{"formula": "CaCl2F2", "sg": "C2/m", "xc": "r2SCAN+rVV10", "nearest-neighbour Cl–Cl distance [Å]": 2.01, "nearest-neighbour bond length d(Ca–F) [Å]": 2.29}